First-principles data

crystal & symmetry & functional & cell volume V (16 atoms) [Å³] & volume per atom [Å³] \\
\hline
ordered ZnSnAs0.5Sb1.5 & C2 & vdW-DF3-opt2 & 483.0 & 30.18 \\